Computed values

We ran HSE06 on Ti$_{10}$BaO$_{20}$ (P$\bar{1}$, triclinic) and found that its sizes of the largest moments within atomic spheres (Ti) is 0.57 μB.
When Ti$_{2}$HfTe$_{4}$ (C2/m, monoclinic) is calculated with HSE06, the sizes of the largest moments within atomic spheres (Ti) is 0.95 μB and the sizes of the largest moments within atomic spheres (Hf) is 0.17 μB.
When RuCoCsF$_{6}$ (P$\bar{1}$, triclinic) is calculated with HSE06, the sizes of the largest moments within atomic spheres (Co) is 2.63 μB and the sizes of the largest moments within atomic spheres (Ru) is 0.64 μB.
When Cu$_{2}$CaSrO$_{4}$ (Amm2, orthorhombic) is calculated with HSE06, the sizes of the largest moments within atomic spheres (Cu) is 0.67 μB.
When VNaRb$_{2}$OF$_{5}$ (I4mm, tetragonal) is calculated with HSE06, the sizes of the largest moments within atomic spheres (V) is 0.74 μB.
When Ti$_{4}$La$_{3}$BaO$_{12}$ (P1, triclinic) is calculated with HSE06, the sizes of the largest moments within atomic spheres (Ti) is 0.66 μB.
When AgTeO$_{4}$ (P$\bar{1}$, triclinic) is calculated with HSE06, the sizes of the largest moments within atomic spheres (Ag) is 0.45 μB and the sizes of the largest moments within atomic spheres (O) is 0.10 μB.
When UTl$_{3}$F$_{7}$ (Cm, monoclinic) is calculated with HSE06, the sizes of the largest moments within atomic spheres (U) is 1.66 μB.
When RuCuLiF$_{6}$ (Pc, monoclinic) is calculated with HSE06, the sizes of the largest moments within atomic spheres (Cu) is 0.82 μB and the sizes of the largest moments within atomic spheres (Ru) is 0.65 μB.
We ran HSE06 on MnCa$_{3}$O$_{4}$ (Cmmm, orthorhombic) and found that its sizes of the largest moments within atomic spheres (Mn) is 4.37 μB.
We ran HSE06 on C$_{38}$H$_{30}$CuN$_{4}$O$_{4}$ (P$\bar{1}$, triclinic) and found that its sizes of the largest moments within atomic spheres (Cu) is 0.70 μB.
We ran HSE06 on NiRe2O8·4H2O (P-1) and found that its sizes of the largest moments within atomic spheres (Ni) is 1.74 μB.